- magnesium zinc oxide MgZnO2 (P4/mmm), +2.4% biaxial strain in the (001) plane: AM05 atomic volume 9.9 Å³/atom
- PbZnCdSn2S5 (I4mm): GGA-PBE atomic volume 23.4 Å³/atom